- La<sub>5</sub>Sn<sub>2</sub>Ge<sub>2</sub> (Cmce): r²SCAN N(E<sub>F</sub>) 0.34 per eV per atom
- Ti4BiSb (I4mm): r²SCAN N(E<sub>F</sub>) 0.52 per eV per atom